## CrMgF₆ (No. 148)
DFT (r2SCAN) results
remark: without LO-TO splitting
highest Γ-point phonon frequency: 655 1/cm

## BaW16O42(P2O7)2 (C2/m)
r2SCAN+U results
mean Bader atomic volume of barium: 25.3 Å^3
mean Bader atomic volume of tungsten: 9.1 Å^3
mean Bader atomic volume of phosphorus: 2.8 Å^3
mean Bader atomic volume of oxygen: 14.9 Å^3

## Ga₄PdRu₂ (No. 139)
DFT (r2SCAN) results
shortest Pd–Ga distance: 2.58 Å
shortest Ru–Ga distance: 2.58 Å

## ordered Hf₀.₂₅Zr₀.₇₅Ru (No. 166), (112̄0)-oriented surface, HfZr₃Ru₄ termination above HfZr₃Ru₄
DFT (r2SCAN) results
perpendicular relaxation of the outermost hafnium atoms away from the slab's central plane: -0.01 Å
perpendicular relaxation of the outermost zirconium atoms away from the slab's central plane: 0.04 Å
perpendicular relaxation of the outermost ruthenium atoms away from the slab's central plane: -0.19 Å